Simulation summary

| compound | space group | case | functional | result |
|---|---|---|---|---|
| olivine Lu2ZnS4 | - | - | r²SCAN | theoretical density 5.68 g cm⁻³; ΔE vs. competing phases 12 meV/atom; cohesion energy 5.06 eV atom⁻¹ |
| GeTe3I2 | No. 164 | - | r2SCAN+D4 | theoretical density 5.51 g cm⁻³; ΔE vs. competing phases 52 meV/atom |
| AgAuF4 | I4/mcm | - | r2SCAN+rVV10 | theoretical density 7.36 g cm⁻³; ΔE vs. competing phases -80 meV/atom; cohesion energy 3.05 eV atom⁻¹ |
| PrCu2Ga | No. 225 | - | r²SCAN | theoretical density 7.83 g cm⁻³; density of states at the Fermi level 0.322 per eV per atom |
| BeC2N4H2 | No. 9 | - | PBE | theoretical density 1.20 g cm⁻³; cohesion energy 5.24 eV atom⁻¹ |
| fluorite-type NbH2 | Fm-3m | +2.4% uniaxial strain along [001] | PBEsol | theoretical density 6.783 g cm⁻³; average nearest-neighbor distance 1.962 Å; shortest center-to-vertex distance in the Nb coordination polyhedron 1.962 Å; longest Nb–neighbour distance in the first coordination sphere 1.962 Å; mean ε_trans -0.791 % |
| KPt2ScS6 | C2/m | - | r²SCAN | theoretical density 4.35 g cm⁻³; cohesion energy 4.45 eV atom⁻¹ |
| KBi2ScO6 | R3 | - | r²SCAN | theoretical density 6.96 g cm⁻³; ΔE vs. competing phases 20 meV/atom; cohesion energy 4.56 eV atom⁻¹ |